First-principles data

| Crystal | Symmetry | Functional | Remark | Undoped conductivity σ divided by scattering time τ at 300 K [×10¹⁸ per Ω m s] | Undoped conductivity σ divided by scattering time τ at 600 K [×10¹⁸ per Ω m s] | Undoped conductivity σ divided by scattering time τ at 900 K [×10¹⁸ per Ω m s] |
|---|---|---|---|---|---|---|
| Cu2CdSnTe2Se2 | Fmm2 | r2SCAN + SOC | The undoped crystal's own electrons and holes change the coefficient by 10 μV/K or more up to 10¹⁹ per cm³ at 300 K, up to 10²⁰ at 600 K and up to 10²⁰ at 900 K, and the second set's often at heavier doping and lower temperature too. Those values, of which some even have their sign reversed, hang on the overlap, and on giving electrons and holes the same relaxation time. r2SCAN can close a real gap. HSE06 gives these bands a gap of 0.39 eV | 1.5 | 3.4 | 5.9 |